Computed values

Task: estimate the r2SCAN+rVV10 with HSE06 band edges result for Se vacancy in Cd5SeS4 (space group R3m) (remark: further charges may be stable).
Answer: transition level above valence band (+2/0) 0.61 eV and transition level below conduction band (+2/0) 1.10 eV

Q: What does r2SCAN+rVV10 with HSE06 band edges give for the point defect N<sub>Se</sub> in CdCu<sub>2</sub>Se<sub>3</sub>SnTe (space group Cm, #8) (crystallographic site 2a located at 0.88, 0, 0.77)?
A: The transition level above valence band (0/-1) is 0.04 eV and the transition level below conduction band (0/-1) is 0.56 eV.

Q: What does HSE06 give for the point defect Ca<sub>i</sub> in monoclinic calcium gallate (remark: further charges may be stable)?
A: The transition level above valence band (+2/+1) is 4.69 eV, the transition level below conduction band (+2/+1) is 0.19 eV, the transition level above valence band (+1/0) is 4.83 eV and the transition level below conduction band (+1/0) is 0.05 eV.

Task: estimate the r2SCAN with HSE06 band edges result for the point defect N<sub>O</sub> in antimony trioxide (space group Pccn, #56) (on the 8e position, fractional coordinates 0.15, 0.06, 0.86).
Answer: transition level above valence band (+1/0) 0.58 eV, transition level below conduction band (+1/0) 2.62 eV, transition level above valence band (0/-1) 0.70 eV and transition level below conduction band (0/-1) 2.49 eV